Simulation summary

When a-Al$_{0.7}$Si$_{0.3}$O$_{1.65}$ on GaN is calculated with dielectric-dependent PBE0 (remark: a learned potential made the glass), the theoretical insulator bandgap E$_{g}$ is 7.87 eV.